DFT results

According to r2SCAN+U, Ca2FeAlO6 (space group P21/c) has a net magnetization of 0.00 Bohr magnetons per atom.